Computed values

[r²SCAN] KLuTe2 (P63/mmc): bulk modulus B_0 = 31 GPa
[r²SCAN+rVV10] MnPdTe4 (P2/m): magnetisation μ_0M = 0.26 T, spin polarization P at the Fermi energy = 50 %
[r²SCAN + SOC] Ca6SnO8 (Fm-3m), p-type transport: Seebeck coefficient S at T = 300 K and doping concentration 1e+18 cm⁻³ = 745 μV K⁻¹, Seebeck coefficient S at T = 300 K and doping concentration 1e+19 cm⁻³ = 547 μV K⁻¹, Seebeck coefficient S at T = 300 K and doping concentration 1e+20 cm⁻³ = 356 μV K⁻¹, Seebeck coefficient S at T = 300 K and doping concentration 1e+21 cm⁻³ = 196 μV K⁻¹
[r²SCAN] Ti4Zn5Ga (C2/m): worst-axis ρ_0λ = 41.5 ×10⁻¹⁶ Ω m²